Crystal & Space group & Case & Theory & Remark & Result \\
\hline
trigonal Mn2N & P-31m & - & DFT (r2SCAN) & metallic, and in good metals electrons carry most of the heat & B/G 1.26; longitudinal sound velocity 5.96 km s⁻¹; S-wave velocity VS 3.70 km s⁻¹; mean acoustic wave velocity 4.08 km s⁻¹; θ_Debye 545 K; κ_min 1.5 W/(m K) \\
orthorhombic V6WGe & Amm2 & - & DFT (r2SCAN) & - & interband contribution to ε2 at 3 eV 25; interband contribution to ε2 at 5 eV 12 \\
RbTa3Mo6Si18N36 & P-6m2 & - & DFT (r2SCAN) & - & calculated band gap 0.00 eV \\
BaAg6As2 & P4/mmm & - & DFT (r2SCAN) & - & number of 4p electrons per arsenic atom in filled states 4.3; occupied As 4p band centre relative to EF -2.71 eV \\
Rb5CuSb2 & R-3m & - & PET-OMat-S+D3(BJ) (machine-learned potential) & - & lowest zone-centre optic mode frequency (negative when imaginary) 33.96 cm⁻¹ \\
monoclinic SnGe2STe2 & Pm & - & DFT (r2SCAN) & - & a-axis length 7.536 angstrom; cell length b 4.130 angstrom; c-axis lattice parameter 11.03 angstrom \\
trigonal HfNi2P2 & P-3m1 & - & DFT (r2SCAN) & - & CIELAB lightness L* 71; CIELAB a* -1; b* value 3; C* value in CIELAB color space 3 \\
hexagonal CsCdBr3 & P6_3/mmc & n-type conduction & HSE06 + spin-orbit coupling & - & thermoelectric power (TEP) at 900 K with doping of 1e+18 per cubic centimetre -502 uV/K; thermoelectric power (TEP) at 900 K with doping of 1e+19 per cubic centimetre -306 uV/K; thermoelectric power (TEP) at 900 K with doping of 1e+20 per cubic centimetre -137 uV/K \\
cubic Ga8As7N & F-43m & - & DFT (r2SCAN) & - & crystallographic density Dx 5.39 g/cm³; decomposition energy ΔEd (compound minus competing phases) 135 meV atom⁻¹; cohesive energy 3.32 eV/atom; density of states at the Fermi level 0.06 per eV per atom \\
rhombohedral Pd2PtAg & R3m & - & r²SCAN + spin-orbit coupling & - & spin part of the magnetisation 0.11 T \\
CaIr2Al2 & P4/mbm & - & DFT (r2SCAN) & - & ρ × λ (worst axis) 17.5 ×10⁻¹⁶ Ω m² \\
tetragonal Sc2SeSF2 & P4mm & superlattice with 1/1 periodicity & WC & - & directionally averaged hole effective mass (harmonic mean) 0.478 m₀ \\
monoclinic Pt2VSe3 & P2_1/m & - & r²SCAN+rVV10 & - & volume per atom 20.9 A^3/atom \\
Ag2V2O7 & C2/m & - & r²SCAN shifted to the HSE06 gap & - & refractive index n at 34° from [100] (λ = 589 nm) 2.49; RI at 589 nm (along b) 1.59; n at 589 nm along the indicatrix axis 27° from the crystallographic c axis 2.04 \\
orthorhombic CdMg2SSe2 & Imm2 & - & PBE0-1/3 & - & maximum zone-centre phonon frequency ω_max of the modelled cell 342.2 cm⁻¹ \\
La3Mg4Y & P4/mmm & - & DFT (r2SCAN) & - & elastic stiffness c44 37.23 GPa; isotropic Poisson ratio (VRH) 0.249 \\
hexagonal Y3Rh9Sn3P2 & P-62m & - & DFT (r2SCAN) & - & number of 5p electrons per tin atom in filled states 2.7; occupied Sn 5p band centre relative to EF -3.90 eV; number of 3p electrons per phosphorus atom in filled states 3.4; occupied P 3p band centre relative to EF -5.73 eV \\
trigonal Na2CoAuH6 & P-3m1 & - & DFT (r2SCAN) & - & ΔE_hull 51 meV atom⁻¹; cohesive energy 2.59 eV/atom; crystallographic density Dx 4.66 g/cm³; ΔEf with SOC -0.159 eV/atom \\
amorphous Ge35S40Sb25 & - & - & r²SCAN+rVV10 & a learned potential made the glass; this method failed its lab check; its conductivities tend to be low & κAF at 300 K 0.183 W/(m K); thermal diffusivity κ/(ρc) at 300 K 0.126 mm²/s \\
BaCu4TiO(PO4)4 & P4/nmm & - & DFT (r2SCAN) & - & magnetic moment per atom 0.00 μB/atom \\
orthorhombic Cu3Pb & Pmmn & - & DFT (PBEsol) & - & N(E) within ~0.2 eV of EF 0.289 states/eV per atom \\
tetragonal Cd2SbCl & I-42d & - & r²SCAN+rVV10 & - & ΔHf -0.47 eV/atom \\
monoclinic La3CoGa & C2/m & - & DFT (r2SCAN) & - & C44 23.6 GPa; C55 14.5 GPa; C66 18.1 GPa; C15 -0.7 GPa; C25 -3.6 GPa; C35 -1.0 GPa \\
TiPd12Sn3 & P4/mmm & neutral Pd vacancy (site 5 of 5), 32-atom cell & r²SCAN+D3(BJ)-ATM & - & N(E) within ~0.4 eV of EF 0.303 states/eV per atom \\